Computed values

Within r2SCAN, the (100) surface of EuDyCuS3 in Pnma (ending in S over Dy and S, from the bulk band edges) (remark: 4f levels left out) is found to have a surface EA of 3.8 eV.
Zn_Ga in Ca2Mg3Ga in R-3m (1 in every 4 substituted) was studied in PBEsol, where its ΔE_sub equals 0.4 eV.
Within r2SCAN, TlBa4Bi3O12 in C2/m is found to have an ε2^inter(0.5 eV) of 0.00, an ε2^inter(0.75 eV) of 0.00, an ε2^inter(1 eV) of 3.9, an ε2^inter(1.25 eV) of 13, an ε2^inter(1.5 eV) of 5.8 and an ε2^inter(2 eV) of 2.0.
Within r2SCAN, La4NiSn8 (010) in Pmm2 (outermost layer a half layer of La2Sn4, subsurface La2NiSn4) is found to have an E_vac − EF of 3.3 eV.
P42/mnm RuO2(101) on P-3m1 La2O3(0001) was studied in r2SCAN+rVV10 with HSE06 band edges (remark: this method failed a lab check: a barrier's change between two metals on one substrate), where its n-type Schottky barrier height equals 3.02 eV and its p-type Schottky barrier height equals 2.26 eV.
Ni2CuPb in I4/mmm was studied in LDA, where its B0 equals 174 GPa.
Within r2SCAN, CaPtGe in Pnma is found to have an E_f of -1.0 eV atom⁻¹.
Within r2SCAN+rVV10, tetragonal SrNb4O6 (001) on rhombohedral RbSmSe2 (11-20) is found to have a shortest distance across the interface of 2.32 Å and an interfacial dipole of -0.605 eV.
Within r2SCAN+rVV10 with HSE06 band edges, O_Se in AsSe2 in C2 (Wyckoff 4c, x = 0.2, y = 0.38, z = 0.35, in the chemical potential limit that most favors the defect) (remark: further charges may be stable) is found to have a formation energy at the VBM for charge state 0 of 0.54 eV.
Cu2MnSnTe2S2 in C2 was studied in r2SCAN, where its modulus of the manganese nuclear quadrupole coupling e²Qq/h equals 23.7 MHz, its highest Mn NQR frequency equals 6.61 MHz, its EFG Vzz (Sn) equals -4.58 ×10²¹ V/m², its ηQ(Sn) equals 0.52, its EFG Vzz (Te) equals 45.1 ×10²¹ V/m² and its ηQ(Te) equals 0.03.
Within r2SCAN, YNiPb (101) in Pnma (outermost layer Y, subsurface YNiPb) is found to have an E_vac − EF of 3.3 eV.
TaFeRuGa in F-43m was studied in r2SCAN (remark: signs depend on the cell's orientation), where its d14 coefficient equals -2.2 pC/N.